2D heterostructure WTe2/In2Se3-oct | r²SCAN+rVV10 (remark: unreliable, as it has next to no gap) | interlayer binding energy: 16.2 meV/Å² | separation between the two sheets: 3.66 Å | interfacial dipole shift: -0.800 eV